{"compound": "ordered Zr₀.₅Ti₀.₅Te₂", "space_group": "P2/m", "method": "r2SCAN+rVV10", "ρ [g cm⁻³]": 6.15, "energy relative to competing phases [meV per atom]": 15, "E_coh [eV/atom]": 4.39, "density of states at the Fermi level [per eV per atom]": 0.33}
{"compound": "LiGaMo2O8", "space_group": "P-1", "method": "r²SCAN", "ρ [g cm⁻³]": 4.21, "energy relative to competing phases [meV per atom]": -5, "E_coh [eV/atom]": 5.36, "expt.": "LiGaMo2O8 (phase not stated): density = 4.13 g/cm³ (single crystal)"}
{"compound": "B₄N₃P", "space_group": "Pm", "method": "r²SCAN", "ρ [g cm⁻³]": 3.292, "mean nearest-neighbor separation [angstrom]": 1.628, "cell length a [angstrom]": 4.540, "unit-cell parameter b [angstrom]": 2.715, "lattice constant c [angstrom]": 4.757, "lattice parameter β (conventional cell) [°]": 90.15}
{"compound": "BaBiBS₄", "space_group": "C2/m", "method": "r2SCAN+rVV10", "ρ [g cm⁻³]": 4.67, "energy relative to competing phases [meV per atom]": 1, "E_coh [eV/atom]": 4.46}
{"compound": "MgPdCl4", "space_group": "P-1", "method": "r²SCAN", "ρ [g cm⁻³]": 3.18, "energy relative to competing phases [meV per atom]": 35, "E_coh [eV/atom]": 3.20}
{"compound": "non-crystalline Ge–As–Sb–Se (29 at.% Ge, 17 at.% As, 24 at.% Sb and 30 at.% Se)", "method": "r2SCAN+rVV10", "remark": "a learned potential made the glass", "mass density [g cm⁻³]": 5.171, "Young modulus [GPa]": 30.8, "mean coordination number ⟨r⟩": 3.05, "average bond distance [angstrom]": 2.573, "formation energy per atom [eV/atom]": -0.0189}
{"compound": "PtSnSb", "space_group": "P2₁3", "system": "no spin", "method": "r2SCAN+rVV10", "ρ [g cm⁻³]": 10.52, "E_coh [eV/atom]": 4.55, "density of states at the Fermi level [per eV per atom]": 0.636}
{"compound": "CuTiS₂", "space_group": "R3m", "method": "r2SCAN+rVV10", "ρ [g cm⁻³]": 4.51, "energy relative to competing phases [meV per atom]": 74, "E_coh [eV/atom]": 4.93, "density of states at the Fermi level [per eV per atom]": 0.51}
{"compound": "Cs7Li4TlTa4O16", "space_group": "P1", "method": "r2SCANh", "ρ [g cm⁻³]": 5.50, "energy relative to competing phases [meV per atom]": 27}
{"compound": "a-Fe–Cr–Si–B (72 at.% Fe, 6 at.% Cr, 6 at.% Si and 16 at.% B)", "method": "r²SCAN", "remark": "a learned potential made the glass", "mass density [g cm⁻³]": 7.12}
{"compound": "HfGe₂N₄", "space_group": "Pnma", "method": "r²SCAN", "ρ [g cm⁻³]": 6.89, "energy relative to competing phases [meV per atom]": 17, "E_coh [eV/atom]": 5.47}
{"compound": "B₂O₂S", "space_group": "P6₃/mcm", "method": "r²SCAN", "ρ [g cm⁻³]": 1.75, "energy relative to competing phases [meV per atom]": 55, "E_coh [eV/atom]": 5.98}
{"compound": "Pd₄InSn₂Sb", "space_group": "Pmm2", "method": "GGA-PBEsol", "ρ [g cm⁻³]": 10.05, "mean nearest-neighbor separation [angstrom]": 2.762, "cell length a [angstrom]": 3.369, "unit-cell parameter b [angstrom]": 4.287, "lattice constant c [angstrom]": 10.29, "mean distance d_avg of the 9 nearest atoms from the Pd site [angstrom]": 2.817}
{"compound": "Cd₂SeI₂", "space_group": "Cmc2₁", "method": "r2SCAN+D4", "ρ [g cm⁻³]": 5.10, "energy relative to competing phases [meV per atom]": 13}
{"compound": "Zn₂InOF₅", "space_group": "Cmmm", "method": "r2SCAN+rVV10", "ρ [g cm⁻³]": 5.43, "energy relative to competing phases [meV per atom]": 43, "E_coh [eV/atom]": 3.97}
{"compound": "Sc₆O", "space_group": "P3̄1m", "method": "GGA-PBEsol", "ρ [g cm⁻³]": 3.37, "energy relative to competing phases [meV per atom]": 21, "density of states at the Fermi level [per eV per atom]": 1.47}